Computed values

Crystal  Space group  Method  Incompressibility [GPa]
PdAu2Sn4  R-3m  r2SCAN meta-GGA  85
NaGaSn7  R3m  r2SCAN+rVV10  43
ZrMoN2  P63/mmc  r2SCAN meta-GGA  292
SiB4O8  Pba2  r2SCAN meta-GGA  195
Ru₂Sr₂As₂N  C2/m, #12  r2SCAN meta-GGA  82
Zr₃BaO₄N₂  C2/m, #12  r2SCAN meta-GGA  87
SnPbPt₂  P6̄m2, #187  DFT (PBEsol)  131
HgCu₂SiSTe₃  Cm, #8  DFT (PBEsol)  60
Mg₄CaS₅  C2/m, #12  r2SCAN meta-GGA  74
Zn₅Cu₄Ta  P4/mmm, #123  r2SCAN meta-GGA  144
W₇Nb  P4/mmm, #123  r2SCAN meta-GGA  300
C6H3Li2N3O7  P21  r2SCAN+rVV10  20
hR24-WB3  R-3m  PET-OMat-S (machine-learned potential)  298
α-dilanthanum trisulfide  -  r2SCAN meta-GGA  74
Ti₆CN₂  P4₂/mnm, #136  r2SCAN meta-GGA  209
ZrSrSi₃O₉  P6̄c2, #188  r2SCAN meta-GGA  111
Pb₃GeSe₄  R3̄m, #166  PET-MAD-S 1.6 (machine-learned potential)  50
PtS-type platinous oxide  -  DFT (PBEsol)  214
SrCd₂Br₆·8H₂O  P2₁2₁2, #18  r2SCAN+rVV10  27
TiMnSi  P-62m  r2SCAN meta-GGA  124
ZnPd₂Sr  R3̄m, #166  r2SCAN meta-GGA  58
Au2AgZn  C2/m  DFT (PBEsol)  142
AlZn₃Rh₄  I4/mmm, #139  r2SCAN meta-GGA  201
Mo₂La₂O₇  I4₁/a, #88  r2SCAN+U  183